Simulation summary

## Ge<sub>2</sub>SiO<sub>6</sub> (No. 15), Al<sub>Ge</sub>
r²SCAN with HSE06 band edges results
remark: further charges may be stable
no. of unpaired electrons for defect charge 0: 1
no. of unpaired electrons for defect charge -1: 0.00

## LiSi<sub>2</sub>N<sub>3</sub> (No. 36), V<sub>N</sub>, Wyckoff position 4a (0, 0.23, 0.57)
r²SCAN with HSE06 band edges results
remark: further charges may be stable
no. of unpaired electrons for defect charge +3: 0.00
no. of unpaired electrons for defect charge +1: 0.00
no. of unpaired electrons for defect charge 0: 1
no. of unpaired electrons for defect charge -1: 0.00
no. of unpaired electrons for defect charge -2: 1
no. of unpaired electrons for defect charge -3: 0.00

## MgCu<sub>2</sub>O<sub>4</sub> (No. 88), F<sub>O</sub>
r²SCAN with HSE06 band edges results
remark: further charges may be stable
no. of unpaired electrons for defect charge +1: 0.00
no. of unpaired electrons for defect charge 0: 1

## RbNaZn2P2 (P-3m1), Na on Zn's site
r²SCAN with HSE06 band edges results
remark: further charges may be stable
no. of unpaired electrons for defect charge 0: 1
no. of unpaired electrons for defect charge -1: 0.00

## SrRa<sub>2</sub>Se<sub>3</sub> (No. 164), V<sub>Sr</sub>
r²SCAN+rVV10 with HSE06 band edges results
no. of unpaired electrons for defect charge -1: 1
no. of unpaired electrons for defect charge -2: 0.00

## HfBa<sub>2</sub>Se<sub>2</sub>S<sub>2</sub> (No. 139), Cr<sub>Hf</sub>
r²SCAN+rVV10 with HSE06 band edges results
remark: further charges may be stable
no. of unpaired electrons for defect charge 0: 2
no. of unpaired electrons for defect charge -1: 3

## MgP<sub>2</sub> (No. 96), Si<sub>P</sub>, 8b site (0.2, 0.72, 0.44)
r²SCAN with HSE06 band edges results
no. of unpaired electrons for defect charge +1: 0.00
no. of unpaired electrons for defect charge 0: 1
no. of unpaired electrons for defect charge -1: 0.00

## Sr2GeO4 (Fddd), La on Sr's site
r²SCAN with HSE06 band edges results
no. of unpaired electrons for defect charge +1: 0.00
no. of unpaired electrons for defect charge 0: 1
no. of unpaired electrons for defect charge -1: 0.00

## α-SnS (No. 62), Sn<sub>S</sub>
r²SCAN+rVV10 with HSE06 band edges results
remark: further charges may be stable
no. of unpaired electrons for defect charge +4: 0.00
no. of unpaired electrons for defect charge +1: 1
no. of unpaired electrons for defect charge 0: 0.00
no. of unpaired electrons for defect charge -1: 1
no. of unpaired electrons for defect charge -2: 0.00

## Sn<sub>2</sub>O<sub>3</sub> (No. 148), V<sub>O</sub>
r²SCAN+rVV10 with HSE06 band edges results
no. of unpaired electrons for defect charge +2: 0.00
no. of unpaired electrons for defect charge +1: 1
no. of unpaired electrons for defect charge 0: 0.00
no. of unpaired electrons for defect charge -1: 1
no. of unpaired electrons for defect charge -2: 0.00

## Cu2CdSnSe3S (Cm), Sn vacancy
r²SCAN with HSE06 band edges results
remark: further charges may be stable
no. of unpaired electrons for defect charge +1: 1
no. of unpaired electrons for defect charge 0: 0.00
no. of unpaired electrons for defect charge -2: 0.00

## ZrS<sub>2</sub> (No. 166), Co<sub>Zr</sub>
r²SCAN+rVV10 with HSE06 band edges results
no. of unpaired electrons for defect charge +1: 0.00
no. of unpaired electrons for defect charge 0: 1
no. of unpaired electrons for defect charge -1: 0.00

## cubic BaF<sub>2</sub>, Sr<sub>Ba</sub>
r²SCAN with HSE06 band edges results
no. of unpaired electrons for defect charge +1: 1
no. of unpaired electrons for defect charge 0: 0.00
no. of unpaired electrons for defect charge -1: 1

## α-Mg<sub>2</sub>GeO<sub>4</sub>, Al<sub>Mg</sub>, Wyckoff site 4c, atomic coordinates 0.22, 0.25, 0.49
r²SCAN with HSE06 band edges results
remark: further charges may be stable
no. of unpaired electrons for defect charge +1: 0.00
no. of unpaired electrons for defect charge 0: 1

## Al<sub>14</sub>Mg<sub>3</sub>O<sub>24</sub> (No. 8), Sc<sub>Mg</sub>, Wyckoff position 2a (0.17, 0, 0.42)
r²SCAN with HSE06 band edges results
remark: further charges may be stable
no. of unpaired electrons for defect charge +1: 0.00
no. of unpaired electrons for defect charge 0: 1

## YScO3 (Ibca), Y on Sc's site, site 8c at 0.46 0 0.25
r²SCAN with HSE06 band edges results
remark: further charges may be stable
no. of unpaired electrons for defect charge 0: 0.00
no. of unpaired electrons for defect charge -1: 1

## Tl3VSe4 (I-43m), Tl on Se's site
r²SCAN+rVV10 with HSE06 band edges results
no. of unpaired electrons for defect charge +2: 1
no. of unpaired electrons for defect charge +1: 2
no. of unpaired electrons for defect charge 0: 3
no. of unpaired electrons for defect charge -1: 2
no. of unpaired electrons for defect charge -2: 1